Ca<sub>2</sub>PtZn<sub>7</sub> [P-4m2, no. 115] | DFT (r2SCAN) | calculated band-gap energy: 0.00 eV
A15 trichromium silicide, -2.4% biaxial strain in the (001) plane | hybrid DFT (HSE06) | calculated band-gap energy: 0.00 eV; vs lab value: unstrained Cr3Si (A15, Pm-3n): band gap 0 eV (metallic, no gap)
PdPt<sub>4</sub> [C2/m, no. 12], +1% uniaxial strain along [010] | MS-PBEl | calculated band-gap energy: 0.00 eV
In6AsP5 [C222] | r2SCAN+rVV10 | calculated band-gap energy: 0.88 eV
Ca2SnTe3 [P-3m1], (11-20) surface, 4.5 Å film | DFT (LDA) | calculated band-gap energy: 2.05 eV
MgHf<sub>2</sub>Pd<sub>3</sub> [P4/mmm, no. 123] | HISS | calculated band-gap energy: 0.00 eV
TiV<sub>2</sub>O<sub>4</sub> [Fd-3m, no. 227] | hybrid DFT (HSE06) | calculated band-gap energy: 2.07 eV
AgNiAuF<sub>6</sub> [P-31c, no. 163] | hybrid DFT (HSE06) | calculated band-gap energy: 1.60 eV